Calculated properties

At the DFT-r2SCAN level, Ga3Al2 [Fdd2] shows a field gradient Vzz (Al) of -0.84 ×10²¹ V/m², a field gradient's asymmetry (Al) of 0.86, a quadrupole coupling size (Al) of 2.97 MHz and a highest NQR line (Al) of 0.805 MHz.
At the DFT-r2SCAN level, rubidium mercury rhodium fluoride (RbHgRhF6) [P312, trigonal] shows a field gradient Vzz (F) of 12.4 ×10²¹ V/m² and a field gradient's asymmetry (F) of 0.78.
At the r2SCAN+rVV10 level, barium arsenide (Ba5As2) [C2/c, monoclinic] shows a field gradient Vzz (As) of -4.16 ×10²¹ V/m², a field gradient's asymmetry (As) of 0.84, a quadrupole coupling size (As) of 31.3 MHz and a highest NQR line (As) of 17.4 MHz.
At the DFT-r2SCAN level, Rb2OsF6 [P-3m1] shows a field gradient Vzz (Rb) of -1.12 ×10²¹ V/m², a field gradient's asymmetry (Rb) of 0.07, a quadrupole coupling size (Rb) of 3.60 MHz, a highest NQR line (Rb) of 1.80 MHz, a field gradient Vzz (F) of 13.9 ×10²¹ V/m² and a field gradient's asymmetry (F) of 0.38.
According to DFT-r2SCAN, Ca3Pd3Sn [Cmcm] has a field gradient Vzz (Sn) of 5.74 ×10²¹ V/m² and a field gradient's asymmetry (Sn) of 0.13.
According to DFT-r2SCAN, Hf2Be17 intermetallic [R-3m, rhombohedral] has a field gradient Vzz (Hf) of -2.70 ×10²¹ V/m², a field gradient's asymmetry (Hf) of 0.00, a quadrupole coupling size (Hf) of 220 MHz and a highest NQR line (Hf) of 47.2 MHz.
According to DFT-r2SCAN, lead bismuth manganese oxide (PbBiMnO6) [P-31c, trigonal] has a field gradient Vzz (Pb) of -4.20 ×10²¹ V/m², a field gradient's asymmetry (Pb) of 0.20, a field gradient Vzz (Bi) of 17.6 ×10²¹ V/m², a field gradient's asymmetry (Bi) of 0.12, a quadrupole coupling size (Bi) of 179 MHz and a highest NQR line (Bi) of 29.9 MHz.
At the r2SCAN+rVV10 level, C30H26N8NiO4S6 [P-1, triclinic] shows a field gradient Vzz (Ni) of -17.1 ×10²¹ V/m², a field gradient's asymmetry (Ni) of 0.23, a quadrupole coupling size (Ni) of 67.1 MHz and a highest NQR line (Ni) of 33.9 MHz.